Computed values

| Formula | Symmetry | Case | Theory | Isomer shift against Ru metal (Ru) [mm/s] | Quadrupole coupling (Ru) [mm/s] | Field gradient Vzz (Ru) [×10²¹ V/m²] | Field gradient's asymmetry (Ru) |
|---|---|---|---|---|---|---|---|
| tetragonal Ru-Ir-Cu compound RuIrCu | P4/nmm | 99Ru Mössbauer spectroscopy | r2SCAN meta-GGA | -0.04 | -0.17 | -2.18 | 0.00 |
| monoclinic rubidium silver ruthenium chloride (RbAgRuCl6) | C2 | 99Ru Mössbauer spectroscopy | r²SCAN+rVV10 | -0.41 | 1.31 | 16.9 | 0.86 |
| Ag3RuCl8 | C222 | 99Ru Mössbauer spectrum | r²SCAN+rVV10 | -0.43 | 0.80 | 10.3 | 0.98 |
| NiRu2Rh2 | C2/c | 99Ru Mössbauer spectrum | r2SCAN meta-GGA | -0.03 | -0.15 | -1.89 | 0.63 |
| tetragonal yttrium ruthenium antimonide (YRu2Sb2) | I4/mmm | 99Ru Mössbauer spectroscopy | r2SCAN meta-GGA | -0.68 | -0.09 | -1.18 | 0.00 |
| orthorhombic Mg-Ru-Sn compound MgRuSn | Fdd2 | 99Ru Mössbauer spectroscopy | r2SCAN meta-GGA | -0.72 | -0.37 | -4.76 | 0.88 |
| tetragonal Ru-Zn-Sn compound RuZnSn | I4/mmm | 99Ru Mössbauer spectroscopy | r2SCAN meta-GGA | -0.59 | -0.42 | -5.39 | 0.00 |
| tetragonal Ba-Ru-Sn compound BaRu4Sn6 | I-42m | 99Ru Mössbauer spectroscopy | r2SCAN meta-GGA | -0.52 | 0.36 | 4.69 | 0.58 |
| monoclinic lanthanum ruthenium zinc carbide (La2Ru2Zn2C) | C2/m | 99Ru Mössbauer spectroscopy | r2SCAN meta-GGA | -0.08 | 0.26 | 3.30 | 0.88 |
| tetragonal lanthanum ruthenium copper germanide (La2RuCu3Ge4) | P-4m2 | 99Ru Mössbauer spectroscopy | r2SCAN meta-GGA | -0.38 | -0.46 | -5.96 | 0.00 |
| trigonal Y-Ru-Ir compound Y3RuIr2 | P-3m1 | 99Ru Mössbauer spectroscopy | r2SCAN meta-GGA | -0.30 | -0.01 | -0.07 | 0.00 |
| tetragonal V-Mo-Ru compound VMoRu2 | P4/mmm | 99Ru Mössbauer spectroscopy | r2SCAN meta-GGA | 0.08 | -0.01 | -0.125 | 0.00 |
| tetragonal lanthanum iron ruthenium silicide (La2FeRuSi2) | P-4m2 | 99Ru Mössbauer spectroscopy | r2SCAN meta-GGA | -0.16 | 0.32 | 4.08 | 0.00 |